Q: What does r2SCAN give for ordered Ta$_{2}$Ge$_{0.5}$Si$_{0.5}$ (space group I422) (same cell size and shape as Hf$_{4}$GeSi)?
A: The basal-plane resistivity due to electron-phonon scattering at 300 K is 97.48 uOhm cm, the c-axis ρ$_{e}$-ph at 300 K is 46.83 uOhm cm, the electron-phonon coupling parameter is 0.708 and the electron mean free path at 300 K is 2.733 nm.

Q: What does r2SCAN give for ordered ScMg$_{0.5}$Zn$_{0.5}$ (space group P4/mmm)?
A: The basal-plane resistivity due to electron-phonon scattering at 300 K is 43.69 uOhm cm, the c-axis ρ$_{e}$-ph at 300 K is 37.36 uOhm cm, the electron-phonon coupling parameter is 0.314 and the electron mean free path at 300 K is 4.497 nm.

Q: What does r2SCAN give for BaMgAu$_{2}$Al$_{2}$ (space group P$\bar{3}$m1)?
A: The basal-plane resistivity due to electron-phonon scattering at 300 K is 9.539 uOhm cm, the c-axis ρ$_{e}$-ph at 300 K is 425.1 uOhm cm, the electron-phonon coupling parameter is 0.347 and the electron mean free path at 300 K is 11.85 nm.

Task: estimate the PBEsol result for AlB2-type MgB$_{2}$ (remark: doubtful).
Answer: basal-plane resistivity due to electron-phonon scattering at 300 K 5.908 uOhm cm, c-axis ρ$_{e}$-ph at 300 K 5.595 uOhm cm and electron-phonon coupling parameter 0.593
As measured, it has a resistivity of 10 μΩ cm (AlB2 type, 300 K, clean sample), a resistivity of 16 μΩ cm (single crystal, 270 K, approximate) and an electron–phonon coupling constant of 0.9 (by McMillan's formula, from measured Tc and average phonon energy, mu* = 0.1 assumed).

Task: estimate the r2SCAN result for HfTiCSb (space group P$\bar{6}$m2) (same cell size and shape as HfZrCSb).
Answer: basal-plane resistivity due to electron-phonon scattering at 300 K 37.03 uOhm cm, c-axis ρ$_{e}$-ph at 300 K 82.65 uOhm cm, electron-phonon coupling parameter 0.864 and electron mean free path at 300 K 2.980 nm

Q: What does r2SCAN give for SrCuIn$_{3}$ (space group I4mm)?
A: The basal-plane resistivity due to electron-phonon scattering at 300 K is 11.95 uOhm cm, the c-axis ρ$_{e}$-ph at 300 K is 13.41 uOhm cm, the electron-phonon coupling parameter is 0.374 and the electron mean free path at 300 K is 11.71 nm.

Task: estimate the r2SCAN result for BaRhAl6 (space group P4/mmm).
Answer: basal-plane resistivity due to electron-phonon scattering at 300 K 13.60 uOhm cm, c-axis ρ$_{e}$-ph at 300 K 35.70 uOhm cm, electron-phonon coupling parameter 0.366 and electron mean free path at 300 K 9.307 nm

Q: What does r2SCAN give for HfMo3 (space group P4/mmm)?
A: The basal-plane resistivity due to electron-phonon scattering at 300 K is 6.900 uOhm cm, the c-axis ρ$_{e}$-ph at 300 K is 7.019 uOhm cm, the electron-phonon coupling parameter is 0.367 and the electron mean free path at 300 K is 10.96 nm.

Task: estimate the r2SCAN result for SrIrAl$_{4}$Si$_{2}$ (space group P4/mmm) (same cell size and shape as CaIrAl$_{4}$Si$_{2}$).
Answer: basal-plane resistivity due to electron-phonon scattering at 300 K 23.20 uOhm cm, c-axis ρ$_{e}$-ph at 300 K 40.21 uOhm cm, electron-phonon coupling parameter 0.261 and electron mean free path at 300 K 13.61 nm

Task: estimate the r2SCAN result for VMo$_{4}$ (space group R$\bar{3}$m).
Answer: basal-plane resistivity due to electron-phonon scattering at 300 K 5.442 uOhm cm, c-axis ρ$_{e}$-ph at 300 K 5.565 uOhm cm, electron-phonon coupling parameter 0.275 and electron mean free path at 300 K 15.55 nm